First-principles data

yttrium scandium copper oxide (YSc$_{2}$Cu$_{3}$O$_{6}$) [C2/m] | AM05 | cell volume V (Z = 2): 322.9 Å³ | volume per atom: 13.46 Å³
ScZr2N2 [Immm] | r²SCAN | cell volume V (10 atoms): 145.0 Å³
La-Cu-Au-Sn compound La$_{2}$CuAu$_{3}$Sn$_{4}$ [P-4m2] | r²SCAN | cell volume V (10 atoms): 238.6 Å³
SrSnS3 [Pnma] | MACE-MPA-0 (machine-learned potential) | cell volume V: 486.7 Å³ | number of atoms in the cell: 20
SiSn [Pm-3m] | GFN1-xTB (tight binding) | cell volume V: 34.39 Å³ | number of formula units Z: 1
YWO4 [Cmmm] | PET-OMat-S (machine-learned potential) | cell volume V: 162.4 Å³ | number of formula units Z: 2
CdZnF4 [Cmmm] | PBEsol+D3 | cell volume V: 159.0 Å³ | number of atoms in the cell: 12
orthorhombic LaFeO$_{3}$ [Pnma] | r2SCAN+U | cell volume V: 244.4 Å³ | number of atoms in the cell: 20
lanthanum cobalt hydride (La$_{2}$CoH$_{2}$) [I4/mmm] | GGA-PBE | cell volume V: 176.8 Å³ | number of formula units Z: 2
Mg-Cd-In compound Mg$_{6}$CdIn [P-6m2] | r²SCAN | cell volume V (Z = 1): 173.4 Å³
zirconium manganese cobalt germanide (ZrMnCoGe) [F-43m] | HISS | cell volume V (Z = 4): 212.7 Å³ | volume per atom: 13.29 Å³
Ba$_{3}$Sr$_{3}$Ir$_{3}$AlGa$_{2}$ [Cm] | r²SCAN | cell volume V: 841.4 Å³ | number of atoms in the cell: 24
potassium nickel chloride (K$_{2}$NiCl$_{6}$) [P4/mmm] | r2SCAN+rVV10 | cell volume V (9 atoms): 280.8 Å³
Sr4Au2AsP [P2/m] | r2SCAN+D3(BJ)-ATM | cell volume V: 251.0 Å³ | number of formula units Z: 1 | volume per atom: 31.38 Å³
In3Al3Sb4As2 [Cm] | GGA-PBE | cell volume V: 743.8 Å³ | number of formula units Z: 2 | volume per atom: 30.99 Å³
magnesium oxide (MgO) [Fm-3m] | PBE+D3(BJ) | cell volume V (Z = 4): 74.61 Å³
Bi2HgO2SeS [Pmm2] | r²SCAN | cell volume V: 141.8 Å³ | number of formula units Z: 1
potassium rhodium oxide (KRh$_{3}$O$_{6}$) [Cmcm] | r²SCAN | cell volume V: 604.8 Å³ | number of atoms in the cell: 40
β-tin Ge | revPBE+D3(BJ) | cell volume V (4 atoms): 72.62 Å³ | volume per atom: 18.16 Å³
cadmium mercury telluride (Cd$_{5}$Hg$_{3}$Te$_{8}$) [Cm] | PET-MAD-S 1.6 (machine-learned potential) | cell volume V: 1130 Å³ | number of formula units Z: 2
Y-Os-Fe compound Y$_{11}$OsFe$_{3}$ [Fm-3m] | GGA-PBE | cell volume V: 3031 Å³ | number of formula units Z: 8 | volume per atom: 25.26 Å³
barium strontium titanium oxide (Ba$_{3}$Sr$_{2}$Ti$_{5}$O$_{15}$) [C2/m] | revPBE | cell volume V: 646.0 Å³ | number of formula units Z: 2
manganese vanadium oxide (MnVO$_{3}$) [R-3] | PET-OMat-S (machine-learned potential) | cell volume V (hexagonal axes): 333.2 Å³ | number of atoms in the cell: 30 | volume per atom: 11.11 Å³
MgZnS2 [Pmn21] | GGA-PBEsol | cell volume V (8 atoms): 166.7 Å³ | volume per atom: 20.83 Å³
Ta-Mn-Al compound Ta$_{3}$Mn$_{8}$Al$_{5}$ [I4/mmm] | r²SCAN | cell volume V (32 atoms): 466.2 Å³
zirconium tantalum carbide (ZrTa$_{2}$C$_{2}$) [Immm] | GGA-PBEsol | cell volume V (Z = 2): 136.8 Å³ | volume per atom: 13.68 Å³
rhodium silicide (RhSi) [P2$_{1}$/c] | DFT-LDA | cell volume V: 102.1 Å³ | number of atoms in the cell: 8
Ag$_{3}$TeSe$_{3}$F [R3m] | HSE | cell volume V (hexagonal axes): 656.7 Å³ | number of formula units Z: 3 | volume per atom: 27.36 Å³
CaAl2Ga2O7 [P-1] | SevenNet-0 (machine-learned potential) | cell volume V (24 atoms): 321.6 Å³
barium copper zirconium oxide (BaCuZrO$_{4}$) [I4mm] | MACE-MPA-0 (machine-learned potential) | cell volume V (Z = 2): 196.1 Å³ | volume per atom: 14.01 Å³
scandium gallium telluride (Sc$_{2}$GaTe) [Cmcm] | r²SCAN | cell volume V (16 atoms): 361.6 Å³ | volume per atom: 22.60 Å³
nickel silicide (Ni$_{2}$Si) [Fm-3m] | GGA-PBEsol | cell volume V: 145.1 Å³ | number of atoms in the cell: 12